First-principles data

formula  space group  method  result
ZrTiSe$_4$ (zirconium titanium selenide)  P2/m  r2SCAN+D3(BJ)  conventional cell volume 142.1 Å³; number of atoms in the cell 6
Li$_4$C$_2$N$_3$F$_3$  P$\bar{6}$2m  PBE+D3(BJ)  unit cell volume (12 atoms) 120.0 Å³
Hf-Au-Al compound HfAuAl  P$\bar{6}$m2  HSE  unit-cell volume 53.77 Å³; number of atoms in the cell 3
MgZnO$_2$ (magnesium zinc oxide)  P3m1  r²SCAN  conventional cell volume (4 atoms) 47.29 Å³
Ba$_4$Hf$_3$RuO$_{12}$ (barium hafnium ruthenium oxide)  P4/mmm  r²SCAN  volume of the conventional unit cell (20 atoms) 281.7 Å³; volume per atom 14.09 Å³
CrInAl2  I4/mmm  PET-OMat-S (machine-learned potential)  cell volume (Z = 2) 129.0 Å³
Tl$_2$TeI$_6$  P2$_1$/c  vdW-DF2  cell volume (18 atoms) 832.0 Å³
In$_3$ScCu$_6$Lu$_2$O$_{12}$  P$\bar{3}$1m  r2SCAN+U  unit cell volume 331.2 Å³; number of atoms in the cell 24; volume per atom 13.80 Å³